Computed values

formula & space group & case & functional & remark & result \\
\hline
SrCdF4 & I41/a, #88 & - & r2SCAN & - & dNN(Cd–F) 2.34 Å; dNN(Sr–F) 2.47 Å \\
MgPdPt2O6 & Cmmm & Pd on Mg's site & r2SCAN with HSE06 band edges & - & zero-phonon line for electron capture in charge state +1 1.37 eV; lattice reorganization energy λ (e⁻ capture, initial q = +1) 0.10 eV; PL peak position for radiative electron capture by the +1 charge state 1.27 eV; full width at half maximum of the emission band at room temperature for electron capture at charge +1 0.17 eV \\
anatase TiO2 & - & aluminum-hydrogen pair (Al(Ti)–H(i)) & HSE06 & the host may rearrange around Al_Ti(+1) & binding energy Eb (Fermi level at the host's own trapped hole's level, energy released on pairing) 0.04 eV \\
Er3NiGaS7 & P63, #173 & - & r2SCAN & - & dNN(Ga–S) 2.24 Å; dNN(Ni–S) 2.42 Å; dNN(Er–S) 2.72 Å \\
crystalline Pd on amorphous Al2O3 & - & - & r2SCAN & a learned potential made the glass & vacuum WF of the gate electrode with the dielectric removed 5.143 eV; unrelaxed W_sep 0.981 J/m^2 \\
Cu2B2SeS3 & C2, #5 & - & r2SCAN & - & conduction-band effective mass at 3° from the c axis 0.37 m₀; b-axis electron effective mass 0.38 m₀; conduction-band effective mass 3° off the bc-plane normal 0.73 m₀ \\
VMoIr2 & P4/mmm & - & r2SCAN & - & absorption cross section per unit volume of a small sphere in water from 400 to 700 nm 7.9 μm²/μm³; absorption cross section per unit volume of a small sphere in water from 700 to 1350 nm 4.0 μm²/μm³ \\
GaAl2As3 & Cc, #9 & hydrogen interstitial defect & HSE06 & - & (+/-) level relative to the valence band maximum 0.95 eV; (+/-) level's depth below the conduction band minimum 1.12 eV \\
La3ScSb2 & Immm, #71 & - & r2SCAN+rVV10 & - & second-order elastic constant C44 28.7 GPa; second-order elastic constant C55 23.1 GPa; second-order elastic constant C66 47.9 GPa \\
IrIn4S2 & C2/m, #12 & - & r2SCAN+rVV10 & - & second-order elastic constant C11 53.4 GPa; second-order elastic constant C12 23.8 GPa; second-order elastic constant C13 35.6 GPa; second-order elastic constant C22 70.2 GPa; second-order elastic constant C23 35.7 GPa; second-order elastic constant C33 154 GPa \\
Mg3CdO4 & Pmmm, #47 & -0.75% axial strain in the [100] direction & PET-MAD-S 1.6+D3(BJ) (machine-learned potential) & - & strain energy per atom 0.492 meV per atom; uniaxial normal stress (compression negative) -2.041 GPa \\
MnRh5Pt2 & I4/mmm, #139 & - & r2SCAN & - & ΔHf -0.1 eV/atom \\
K4La3PrS8 & R-3m, #166 & - & r2SCAN+rVV10 & - & effective mass of holes in the a–b plane 1.1 m₀; mh* along c 3.7 m₀ \\
Pd2InSn & Fm-3m & (331) surface & r2SCAN & - & work function 4.5 eV \\
Tl2TiCl5 & Pmmm, #47 & - & r2SCAN+U+rVV10 & - & E_above_hull 35 meV per atom; calculated density 4.55 g/cm^3; ΔHf (incl. SOC) -1.474 eV/atom \\
Ca2InNi2 & Immm, #71 & - & HSE06 & - & minimum optical phonon frequency ω_min at the Γ point (imaginary modes negative) 99.01 cm-1 \\
TiPd4Sn & C2/m, #12 & - & r2SCAN & - & Im ε_inter at ħω = 3 eV 21; Im ε_inter at ħω = 5 eV 6.3 \\
cuprite (Cu2O) & - & cadmium substitutional on copper, at the defect's most favorable μ limit & r2SCAN with HSE06 band edges & - & E_form at the VBM (q = +1) 0.41 eV; E_form at the VBM (q = 0) 1.69 eV; E_form at the VBM (q = -1) 3.46 eV \\
NaTa3O8 & Ibam, #72 & - & r2SCAN & - & E_above_hull 8 meV per atom; cohesive energy 6.99 eV/atom; calculated density 8.70 g/cm^3; ΔHf (incl. SOC) -3.011 eV/atom \\
CoRhGa2 & P4/mmm, #123 & - & r2SCAN & - & shear modulus μ 82.1 GPa; elastic modulus 216 GPa; Poisson coefficient 0.31; calculated density 9.88 g/cm^3; incompressibility K 192 GPa; elastic anisotropy (universal index) 0.41 \\
Al4SbAs3 & P-43m, #215 & Sb 3d5/2 core-level photoemission & HSE06 & - & core-electron binding energy (CEBE) measured from the VB top 524.16 eV \\
SrAu2GaAl & P4/nmm, #129 & - & r2SCAN & - & shear modulus μ 29.7 GPa; elastic modulus 79.3 GPa; Poisson coefficient 0.33; calculated density 9.01 g/cm^3; incompressibility K 79.4 GPa; elastic anisotropy (universal index) 0.56 \\
Na2NiGaF7 & Imma, #74 & - & r2SCAN+U & - & magnetization M 0.0 Bohr magnetons per atom \\
Hg2ZnSe3 & Cc, #9 & - & Boltzmann equation in r2SCAN+rVV10 & - & mean relative phonon linewidth at room temperature (BTE, r2SCAN) 8.09 % \\